First-principles data

Crystal; Space group; Theory; Result
Rb₂CrCl₄ (rubidium tetrachlorochromate(II)); I4/mmm, #139; vdW-DF-cx; "unit cell volume 394.7 Å³; number of formula units Z 2; volume per atom 28.20 Å³"
Sc2GeCl2; R-3m; rev-vdW-DF2; "unit cell volume (hexagonal axes, Z = 3) 331.8 Å³; volume per atom 22.12 Å³"
Zr2Rh2Ag; P4/mbm; r2SCAN+SOC; "unit cell volume 181.5 Å³; number of formula units Z 2"
ScCuPb; F4̄3m, #216; r2SCAN; "unit cell volume 249.0 Å³; number of atoms in the cell 12"
Hf₂Co₂Sn; P4/mbm, #127; r2SCAN; unit cell volume (Z = 2) 169.3 Å³
MgCdSn2O6; Pm; PBEsol; "unit cell volume 141.2 Å³; number of atoms in the cell 10"
Y₂ScInN₄; R3̄m, #166; PBE; "unit cell volume (hexagonal axes) 325.2 Å³; number of formula units Z 3; volume per atom 13.55 Å³"
CaMgO2; P4/nmm; AM05; unit cell volume (8 atoms) 101.9 Å³
TiMoSi; P4/nmm, #129; LDA; "unit cell volume 89.09 Å³; number of formula units Z 2"
Tc₄Al₁₁; P1̄, #2; r2SCAN; "unit cell volume 224.2 Å³; number of formula units Z 1"
Li₂NbBiO₆; R3, #146; PBEsol; unit cell volume (hexagonal axes, Z = 6) 766.1 Å³
TaSe2; P63/mmc; PBE+D3(BJ); "unit cell volume 125.4 Å³; number of atoms in the cell 6"
Ca4Bi2O; I4/mmm; PET-OMat-S+D3(BJ) (machine-learned potential); "unit cell volume 361.4 Å³; number of atoms in the cell 14"
GaSiTe₃; C2/m, #12; LDA; "unit cell volume 561.2 Å³; number of formula units Z 4"
PbGe₇; P3m1, #156; PBEsol; unit cell volume (8 atoms) 199.0 Å³
InAl₂As₃; Pmn2₁, #31; r2SCAN; "unit cell volume 294.9 Å³; number of atoms in the cell 12"